First-principles data

compound & symmetry & method & V$_{zz}$ at the Mn nucleus [×10²¹ V/m²] & η$_Q$(Mn) & Mn quadrupolar coupling constant C$_Q$ (absolute value) [MHz] & highest NQR transition frequency for Mn [MHz] & V$_{zz}$ at the Ge nucleus [×10²¹ V/m²] & η$_Q$(Ge) \\
\hline
MnPt$_3$Ge & P$\bar{1}$ & r²SCAN & -3.18 & 0.95 & 25.4 & 6.77 & 7.18 & 0.07 \\